First-principles data

| crystal | symmetry | system | theory | result |
|---|---|---|---|---|
| orthorhombic Sn₂NaI₅ | Cmcm | neutral vacancy on the tin sublattice (VSn), Sn-rich regime | r2SCAN meta-GGA | formation energy E_f 1.60 eV |
| ZrPdGa | P63/mmc | - | r2SCAN meta-GGA | interband contribution to ε_2 at 3 eV 13; interband contribution to ε_2 at 5 eV 9.2 |